DFT results

At the DFT (PBEsol) level, VRu2Zn [P4/mmm] (at 16 GPa) (remark: without LO-TO splitting) shows a top zone-centre optical mode of 283 1/cm. At the HSE06 hybrid DFT level, CsCo2SbBr8 [R-3] shows a calculated energy gap of 3.27 eV. According to r²SCAN+rVV10, Tm2(C2O4)3·6H2O [P-1] (remark: 4f levels left out) has a pressure derivative of the band gap of -45.4 meV/GPa, a calculated change in band gap per unit volumetric strain of 1.50 eV, a calculated aV (lowest direct gap) of 0.96 eV and a bulk modulus under hydrostatic loading of 33.1 GPa. At the r²SCAN+U level, RbBa2Cr2F11 [I4/mmm] shows an average Bader volume of Rb of 28.4 Å^3, an average Bader volume of Ba of 22.5 Å^3, an average Bader volume of Cr of 7.4 Å^3 and an average Bader volume of F of 14.9 Å^3. According to r2SCAN meta-GGA, GaSi18As6 [P-31m] has a heat of formation of 0.01 eV atom⁻¹. At the r2SCAN meta-GGA level, FePd4Cu3 [P4/mmm] shows a bare conduction-electron plasma energy Ep of 4.95 eV, a minimum unscreened plasma energy over polarizations of 4.57 eV, a −ε1/ε2 at 633 nm of 0.66, a percentage of solar radiation absorbed by an opaque slab of 33 %, a fraction of daylight transmitted by a 10-nm-thick film of 21 % and a hyperbolic bandwidth of 0.00 eV. According to HSE06 hybrid DFT, Hg6SSe4Te [P3m1] (on the lattice of Cd6SSe4Te) has a calculated energy gap of 0.00 eV. At the HSE06 hybrid DFT level, wurtzite-stannite MgCu2SiSe4 (+1% uniaxial strain along [010], other dimensions held) shows a calculated energy gap of 2.11 eV. At the r2SCAN meta-GGA level, Ti2Ag2CoCuAl2 [P-4m2] (remark: doubtful) shows a heat of formation of -0.19 eV atom⁻¹. At the HSE06 hybrid DFT level, Zn at the Sn position next to N at the O position (ZnSn–NO) in rutile SnO2 shows an E_bind (positive if bound) for Fermi level in the middle of the gap of 3.44 eV, an E_bind (positive if bound) for Fermi level at the conduction band minimum of -0.36 eV and an E_bind (positive if bound) for neutral defects of 2.25 eV. At the HISS level, double perovskite Sr2CuOsO6(100) (5.3 Å film) (remark: doubtful: this k-mesh is coarse for a metal) shows an E_vac − E_CBM of 3.88 eV. At the r²SCAN+rVV10 level, Fr2LiAcCl6 [Fm-3m] shows an electric field gradient Vzz at Fr of 0.00 ×10²¹ V/m², an electric field gradient Vzz at Li of 0.00 ×10²¹ V/m², an electric field gradient Vzz at Ac of 0.00 ×10²¹ V/m², an electric field gradient Vzz at Cl of 2.01 ×10²¹ V/m², a chlorine electric field gradient (EFG) asymmetry parameter of 0.00 and a magnitude of the Cl quadrupole coupling constant of 3.97 MHz.